At the r2SCAN level, Ce7In3O2 (I4/mmm, #139) (remark: the magnetic order is undecided) shows a magnetic moment of 0.00 μB per formula unit. At the LDA level, Co5Pt2Cu (P3m1) (remark: another spin order may be lower) shows a net magnetic moment of 8.54 μB/formula unit. According to r2SCAN, Ho4BS3 (Cmmm, #65) (remark: 4f moments left out) has a total spin moment of 0.00 μB/formula unit. At the r2SCAN level, Hf2MnAl3 (R-3m, #166) shows a magnetic moment of 0.00 μB per formula unit. At the r2SCAN level, Ba4Ti2O7 (C2/m) (remark: the magnetic order is undecided) shows a magnetic moment per formula unit of 1.63 μB. At the SCAN+rVV10 level, Zr3MnO (Pm-3m, #221) (remark: another spin order may be lower) shows a net moment per formula unit of 2.77 μB. At the RPBE level, MnFe3Co4 (Cm, #8) (remark: another spin order may be lower) shows a total spin moment of 17.50 μB per formula unit. At the r2SCAN level, Gd2CdSe4 (I-42d, #122) shows a total magnetic moment of 0.00 μB per formula unit. According to HSEsol, CrN (chromium nitride) (I4/mmm, #139) has a total magnetic moment of 0.00 μB/formula unit. According to r2SCAN, Ta4B4Sb (Immm) has a net magnetic moment of 0.00 μB per formula unit. According to r²SCANh, ilmenite sodium antimonate has a magnetic moment of 0.00 μB/formula unit. According to r2SCAN, Ba2CrOF6 (Cc) (remark: another spin order may be lower) has a net moment of 2.0 μB/formula unit. At the r2SCAN level, GaF3 (R-3c) shows a magnetic moment of 0.00 μB per formula unit. At the r²SCAN+rVV10 level, K2TeCl4 (I4/mmm, #139) shows a total spin moment per formula unit of 0.00 μB. At the r2SCAN level, Li4ZnBeO4 (I-42m) shows a magnetic moment of 0.00 μB per formula unit. According to PBEsol, DyCo2Ge2 (I4/mmm) (remark: 4f moments left out) has a net magnetisation of 0.00 μB per formula unit. According to PBEsol, NbV2Sn6 (C222, #21) (remark: another spin order may be lower) has a net magnetisation of 1.23 μB per formula unit. According to r2SCAN, Ba2MnGe2OS6 (P-42_1m, #113) has a net magnetic moment of 0.00 μB/formula unit. According to r²SCAN+rVV10, MgNb2N (P6_3/mmc, #194) has a net moment of 0.00 μB/formula unit. According to r2SCAN, Ni3ZnGaAl (P4mm, #99) has a magnetic moment per formula unit of 0.00 μB. According to r2SCAN, La23MoO26(O2)11 (Pm) (remark: the magnetic order is undecided) has a magnetic moment per formula unit of 1.00 μB. According to r2SCAN, Sc17SnB36 (R-3m, #166) has a total magnetic moment of 0.00 μB per formula unit. According to r²SCAN+rVV10, MgZrO3 (magnesium zirconate) (R3c, #161) has a magnetic moment of 0.00 μB per formula unit. According to r²SCAN+rVV10, FePtNi2 (Pmmm) (remark: another spin order may be lower) has a magnetic moment of 4.87 μB/formula unit.